DFT results

r2SCAN with HSE06 band edges run on BaIn2O4 (P2_1/m), O self-interstitial finished: transition level above valence band (-1/-2) = 2.75 eV, transition level below conduction band (-1/-2) = 0.95 eV
r2SCAN meta-GGA run on K4Nb2Si8O23 (P-1) finished: strongest infrared line = 984 cm-1, strongest infrared line's intensity = 5813 km/mol, total infrared intensity = 31788 km/mol, highest polar longitudinal frequency = 1209 cm-1
r2SCAN+rVV10 run on C14H8AgN5 (110) surface (C2/c), outermost layer Ag, subsurface N, H and N finished: tensile surface stress averaged over directions = 0.3 N/m
r2SCAN meta-GGA run on SrCu2Si (Cmcm) finished: reflectance (450 nm) = 52 %, reflectance (550 nm) = 47 %, reflectance (633 nm) = 52 %, reflectance (650 nm) = 51 %
r2SCAN+rVV10 run on CsNaNpBr6 (P-31c) finished: site moments (Np) = 2.97 μB
rVV10 run on Hf2TaS5Te (Cm) finished: density of states within about 0.2 eV of the Fermi level = 0.356 states/eV per atom
r2SCAN+rVV10 run on Tl4I3F (Immm) finished: volume = 37.8 Å³ per atom
r2SCAN+rVV10 run on KInTe2 (I4/mcm), neutral Te vacancy, Te-rich finished: formation energy = 2.31 eV